First-principles data

| compound | symmetry | method | result |
|---|---|---|---|
| CaPtF5 | #15 | r²SCAN | me* along c 0.64 mₑ; effective electron mass in the b direction 5.5 mₑ |
| bowieite (Rh2S3) | - | r²SCAN | electron effective mass along a 0.82 mₑ; me* along c 1.1 mₑ; effective electron mass in the b direction 4.1 mₑ |
| CaLa2ZrO6 | #148 | r²SCAN | electron effective mass in the ab plane 9.6 mₑ; me* along c 6.7 mₑ |
| RhGeSe | #4 | r²SCAN | effective mass of electrons at an angle of 3° to the crystallographic c axis 0.47 mₑ; electron effective mass m* along a direction tilted 3° from the reciprocal axis a* 1.3 mₑ; effective electron mass in the b direction 3.3 mₑ |
| KNa2PuO5 | #71 | r²SCAN | electron effective mass along a 2.1 mₑ; effective electron mass in the b direction 6.6 mₑ |
| EuAl2Se2S2 | #66 | r2SCAN+rVV10 | effective electron mass in the b direction 0.46 mₑ; electron effective mass along a 0.50 mₑ; me* along c 1.6 mₑ |
| KNa3FeH6 | #166 | r²SCAN | electron effective mass in the ab plane 0.45 mₑ; me* along c 0.57 mₑ |
| C12H12CuN8 | #2 | r2SCAN+rVV10 | effective mass of electrons at an angle of 14° to the crystallographic c axis 6.8 mₑ; effective mass mn* for electrons 16° away from [111] 27 mₑ |
| C6H8MnN10O2 | #41 | r2SCAN+rVV10 | me* along c 2.8 mₑ; effective electron mass in the b direction 14 mₑ |
| Nd3N2SeBr | #62 | r2SCAN+rVV10 | effective electron mass in the b direction 0.42 mₑ; me* along c 6.0 mₑ; electron effective mass along a 6.9 mₑ |
| C3H5NO | P21/c | r2SCAN+rVV10 | effective electron mass in the b direction 2.8 mₑ; effective mass mn* for electrons 11° away from [101] 4.7 mₑ; electron effective mass along [10−1] 11 mₑ |
| Ag(NH3)CN | #57 | r2SCAN+rVV10 | electron effective mass along a 0.44 mₑ; me* along c 0.51 mₑ; effective electron mass in the b direction 4.4 mₑ |
| Y3MnInS7 | #173 | r²SCAN | electron effective mass in the ab plane 4.5 mₑ; me* along c 1.1 mₑ |
| C21H36O8 | #1 | r2SCAN+rVV10 | effective mass mn* for electrons 3° away from the a axis 3.4 mₑ |
| MgBeSn2P4 | #82 | r²SCAN | electron effective mass in the ab plane 0.25 mₑ; me* along c 0.53 mₑ |
| CrVO3 | #1 | r2SCAN+U | electron effective mass m* along a direction tilted 23° from the reciprocal axis a* 16 mₑ; electron effective mass me* (25° off the b-axis) 28 mₑ; electron m* at 10° relative to the a–b plane normal 39 mₑ |
| melilite-type Gd2Be2GeO7 | - | r²SCAN | me* along c 38 mₑ |
| SiPF | R3m | r2SCAN+rVV10 | electron effective mass in the ab plane 0.22 mₑ; me* along c 17 mₑ |
| Ag3FeV2O8 | #15 | r2SCAN+U | electron effective mass along a 2.3 mₑ; effective electron mass in the b direction 7.3 mₑ |
| pyrargyrite Ag3SbS3 | - | r2SCAN+rVV10 | electron effective mass in the ab plane 0.47 mₑ; me* along c 0.41 mₑ |
| Ba2AgO2Cl | #166 | r2SCAN+rVV10 | electron effective mass in the ab plane 0.87 mₑ; me* along c 8.0 mₑ |
| BiScO3 | Pnma | r²SCAN | electron effective mass along a 0.48 mₑ; effective electron mass in the b direction 0.63 mₑ; me* along c 1.1 mₑ |
| CoGeIrO6 | #163 | r2SCAN+U | electron effective mass in the ab plane 1.2 mₑ; me* along c 14 mₑ |
| C24H22CoN8O4S2 | #2 | r2SCAN+rVV10 | effective mass mn* for electrons 12° away from [111] 5.0 mₑ; electron effective mass m* along a direction tilted 27° from the reciprocal axis a* 5.7 mₑ; effective mass mn* for electrons 13° away from [1−11] 16 mₑ |